Simulation summary

formula	space group	functional	computed band gap Eg [eV]
PtN₂S₂	C2/m	DFT-HSE06	2.67
BaNiPdO₄	Imma	r²SCAN+U	0.92